Computed values

monoclinic PbSnS2 (space group P21) / r2SCAN+rVV10 / total magnetic moment per formula unit 0.00 μB
triclinic Hg2SiSBr3 (space group P-1) / r2SCAN+rVV10 / total magnetic moment 0.00 μB per formula unit
tetragonal BiPaV2O8 (space group I-4m2) / r2SCAN meta-GGA / magnetic moment 2.00 μB per formula unit
Ag2GaBO4 (space group P1) / r2SCAN meta-GGA / magnetic moment per formula unit 0.00 μB
rhombohedral ZnAl2SnO6 (space group R3) / r2SCAN+rVV10 / magnetic moment 0.00 μB/formula unit
hexagonal KNbS2 (space group P63/mmc) / r2SCAN+rVV10 / magnetic moment per formula unit 0.00 μB
tetragonal La2CeO4Se (space group P4/mmm) / r2SCAN meta-GGA / net moment m per formula unit 0.00 Bohr magnetons
cubic Ba2BiAcO6 (space group Fm-3m) / r2SCAN meta-GGA / net moment per formula unit 0.00 μB
RbNa2TaO4 (space group I-42m) / r2SCAN meta-GGA / magnetic moment 0.00 μB/formula unit
rhombohedral WMo2Te2O15 (space group R3c) / r2SCAN meta-GGA / total spin moment per formula unit 0.00 μB
orthorhombic FeCo2Pt (space group Pmmm) / r2SCAN meta-GGA (remark: another spin order may be lower) / net magnetic moment 6.97 μB/formula unit
orthorhombic MgNiBO4 (space group Pnma) / HSE06 hybrid DFT (remark: the magnetic order is undecided) / magnetic moment per formula unit 1.00 μB